DFT results

Formula & Symmetry & Method & Result \\
\hline
Ga₅Sb₃Se₃ & Pmm2 & r2SCAN & volume of the unit cell 309.3 Å³; number of formula units Z 1 \\
ZrSi & Fm-3m & r2SCAN & volume of the unit cell 157.7 Å³; number of atoms in the cell 8 \\
SnEu₂CaS₄ & Cmmm & r2SCAN & volume of the unit cell (16 atoms) 399.8 Å³ \\
WSi2 & Pnma & MS0 & volume of the unit cell (Z = 4) 168.9 Å³; volume per atom 14.07 Å³ \\
InZn₂LiS₄ & I4̄2m & r²SCAN+rVV10 & volume of the unit cell 331.2 Å³; number of atoms in the cell 16; volume per atom 20.70 Å³ \\
Ti2V2Co & I4/mmm & r²SCAN+rVV10 & volume of the unit cell (Z = 2) 137.9 Å³ \\
IrNb₃ & Pm3̄n & SevenNet-l3i5 (machine-learned potential) & volume of the unit cell (Z = 2) 139.2 Å³; volume per atom 17.41 Å³ \\
Mo₂SBr₂ & Cmcm & r²SCAN+rVV10 & volume of the unit cell (60 atoms) 1380 Å³ \\